Calculated properties

[r²SCAN] Mg6Rh5Zn (Immm): product of resistivity and electron mean free path along the least favourable axis = 15.5 ×10⁻¹⁶ Ω m²